First-principles data

V2Co2Pt in P4/mbm was studied in r2SCAN meta-GGA, where its electron occupation of the 3d subshell per vanadium atom equals 4.0, its EF-referenced center of mass of the occupied V 3d partial DOS equals -2.49 eV, its electron occupation of the 3d subshell per cobalt atom equals 7.8, its EF-referenced center of mass of the occupied Co 3d partial DOS equals -2.46 eV, its electron occupation of the 5d subshell per platinum atom equals 8.9 and its EF-referenced center of mass of the occupied Pt 5d partial DOS equals -4.21 eV.